First-principles data

PET-OMAD-S (machine-learned potential) predicts that Ru7In3 (C2/m) has a volume of 15.2 Å^3/atom.